monoclinic Cu2SiS3 in Cc (at 300 K) was studied in DFT-r2SCAN, where its phonon frequency below which 50% of the heat is carried for a grain size of 100 nm equals 49 cm⁻¹ and its phonon frequency below which 90% of the heat is carried for a grain size of 100 nm equals 78 cm⁻¹.